Calculated properties

We ran DFT (r2SCAN) on AlPO4 (P1) and found that its unit cell volume is 235.6 Å³ and its number of formula units Z is 3.

We ran DFT (PBE) on antiperovskite Sc3AlC (Pm-3m, #221) and found that its unit cell volume is 91.86 Å³ and its number of formula units Z is 1.

We ran PET-MAD-S 1.6 (machine-learned potential) on TlSrI3 (Cmcm, #63) and found that its unit cell volume is 867.0 Å³ and its number of atoms in the cell is 20.

When La2Ti2O7 (C2/m) is calculated with DFT (r2SCAN), the unit cell volume is 363.2 Å³ and the number of atoms in the cell is 22.

We ran vdW-DF3-opt2 on SnBiAsTe (P-3m1, #164) and found that its unit cell volume (8 atoms) is 242.5 Å³.

We ran optB88-vdW on Hf4Ti2SiGe3 (Amm2, #38) and found that its unit cell volume is 360.3 Å³ and its number of formula units Z is 2.

When Be2(BO3)Br (R-3c, #167) is calculated with DFT (r2SCAN), the unit cell volume (hexagonal axes) is 563.2 Å³ and the number of formula units Z is 6.

We ran r2SCAN+D3(BJ) on Cd2Al2Se3Te2 (P-3m1, #164) and found that its unit cell volume (9 atoms) is 244.0 Å³ and its volume per atom is 27.12 Å³.

We ran SOGGA11 on Ta3MoN4 (P-6m2) and found that its unit cell volume (8 atoms) is 84.57 Å³.

When Sn3Si5 (P3m1, #156) is calculated with GFN1-xTB (tight binding), the unit cell volume is 204.4 Å³, the number of formula units Z is 1 and the volume per atom is 25.54 Å³.

We ran DFT (PBE) on CaBPF10 (P-62m, #189) and found that its unit cell volume is 489.2 Å³ and its number of formula units Z is 3.

We ran DFT (r2SCAN) on OsGe2 (P4/mmm) and found that its unit cell volume is 49.17 Å³ and its number of atoms in the cell is 3.

We ran r2SCAN+rVV10 on C8H12CdN10O2 (Cc, #9) and found that its unit cell volume (Z = 4) is 1324 Å³.

We ran DFT (r2SCAN) on YPdGa2Al4 (P4/mmm, #123) and found that its unit cell volume is 144.5 Å³ and its number of formula units Z is 1.

When silver aluminium oxide (I-42d, #122) is calculated with TPSS, the unit cell volume (16 atoms) is 204.5 Å³.

When 1T-palladium disulfide is calculated with DFT (LDA), the unit cell volume is 47.85 Å³, the number of formula units Z is 1 and the volume per atom is 15.95 Å³.

We ran optB86b-vdW on Ni3Ga (I4/mmm) and found that its unit cell volume is 89.72 Å³, its number of formula units Z is 2 and its volume per atom is 11.21 Å³.

We ran GAM on KAg3SnSe4 (P-43m, #215) and found that its unit cell volume is 321.2 Å³ and its number of formula units Z is 1.

When LaRhIrO6 (P-31c, #163) is calculated with DFT (r2SCAN), the unit cell volume is 243.0 Å³, the number of atoms in the cell is 18 and the volume per atom is 13.50 Å³.

We ran DFT (PBEsol) on Ag2In2Zr2Te3Se3 (Pm, #6) and found that its unit cell volume (12 atoms) is 317.4 Å³ and its volume per atom is 26.45 Å³.

When InSbS (Pnma, #62) is calculated with r2SCAN+rVV10, the unit cell volume is 330.7 Å³ and the number of atoms in the cell is 12.

When ZrWV2C4 (C2/m, #12) is calculated with r2SCAN+D3(BJ), the unit cell volume (16 atoms) is 162.6 Å³ and the volume per atom is 10.16 Å³.

We ran rMS-RPBEl on Ta3MoN2 (P3m1) and found that its unit cell volume is 78.62 Å³ and its number of atoms in the cell is 6.

When Bi2Ge2Se5 (P-3m1) is calculated with r2SCAN+D4, the unit cell volume is 237.5 Å³ and the number of atoms in the cell is 9.

When BaCu2O2 (I41/amd, #141) is calculated with rigid-ion Morse (force field) (remark: doubtful: it relaxed to a cell whose proportions differ from the given one's by over 8%), the unit cell volume is 320.8 Å³ and the number of atoms in the cell is 20.

We ran PBE+D3(BJ) on demicheleite-(Cl) (bismuth thiochloride) and found that its unit cell volume (Z = 4) is 303.3 Å³.

When Ba24SnNb15O64 (R3m, #160) is calculated with DFT (r2SCAN), the unit cell volume (hexagonal axes, Z = 3) is 5454 Å³.

We ran PET-OMAD-S+D3(BJ) (machine-learned potential) on SnSi5C6 (P3m1, #156) and found that its unit cell volume is 132.3 Å³ and its number of formula units Z is 1.

We ran DFT (PBE) on YSc4N5 (R-3m, #166) and found that its unit cell volume (hexagonal axes) is 364.7 Å³ and its number of formula units Z is 3.

When cesium stannate (Cmc21, #36) is calculated with hybrid DFT (HSE06), the unit cell volume is 614.4 Å³ and the number of formula units Z is 4.

We ran PET-OMat-S (machine-learned potential) on SbAlPAs (I41md, #109) and found that its unit cell volume (Z = 4) is 331.0 Å³ and its volume per atom is 20.69 Å³.

We ran DFT (r2SCAN) on ScAsO3 (R3m) and found that its unit cell volume (hexagonal axes) is 217.9 Å³, its number of formula units Z is 3 and its volume per atom is 14.53 Å³.